Computed values

Within r2SCAN, for the best-conducting or the mean polarisation, AlFe₁₆Ti₇Si₈ (space group Fm-3m) (remark: above a zero of ε1 at 0.37 eV that is too damped to count) is found to have a ħω_p of the lowest plasmon (most conductive polarisation or polarisation average) of 21.67 eV. Rh₃Hf (space group Pm-3m) was studied in r2SCAN, for the best-conducting or the mean polarisation (remark: above a zero of ε1 at 0.79 eV that is too damped to count), where its ħω_p of the lowest plasmon (most conductive polarisation or polarisation average) equals 10.38 eV. Bi₃Na₂K (space group P4/mmm) was studied in r2SCAN+rVV10, for the best-conducting or the mean polarisation, where its ħω_p of the lowest plasmon (most conductive polarisation or polarisation average) equals 3.64 eV. Ir₂KP₂ (space group I4/mmm) (wavelength: 633, thickness: 10) was studied in PBEsol, for the best-conducting or the mean polarisation, where its ħω_p of the lowest plasmon (most conductive polarisation or polarisation average) equals 0.95 eV. AlIn₅Hf₄ (space group P4/m) was studied in r2SCAN, for the best-conducting or the mean polarisation, where its ħω_p of the lowest plasmon (most conductive polarisation or polarisation average) equals 13.84 eV. Within r2SCAN+rVV10, for the best-conducting or the mean polarisation, 1T-NbTe2 (space group P-3m1) is found to have a ħω_p of the lowest plasmon (most conductive polarisation or polarisation average) of 18.36 eV. Within r2SCAN+rVV10, for the best-conducting or the mean polarisation, CaPt3P (space group P4/nmm) is found to have a ħω_p of the lowest plasmon (most conductive polarisation or polarisation average) of 13.78 eV. InPd₂Dy (space group Fm-3m) (wavelength: 633, thickness: 10) was studied in PBEsol, for the best-conducting or the mean polarisation (remark: above a zero of ε1 at 2.36 eV that is too damped to count), where its ħω_p of the lowest plasmon (most conductive polarisation or polarisation average) equals 11.64 eV.